RbNaZn$_{2}$P$_{2}$ (#164), Na antisite on the Zn site ($\mathrm{Na_{Zn}}$), in the growth that favours it most; r²SCAN with HSE06 band edges (remark: further charges may be stable); defect formation energy at mid-gap 1.26 eV
LiBaEuO$_{3}$ (#63); r2SCAN; effective density of states for holes at room temperature 1.8e+20 per cm³; splitting between the top valence band and the next same-spin band 0.00 eV; depth of the opposite-spin valence-band top below the VBM 1.17 eV
MgHg$_{2}$ZnTe$_{4}$ (#156); PET-OMat-S+D3(BJ) (machine-learned potential); bulk modulus 40 GPa
C$_{18}$H$_{26}$N$_{2}$O$_{20}$Yb$_{2}$ (#2); HSE06; computed direct band gap 4.56 eV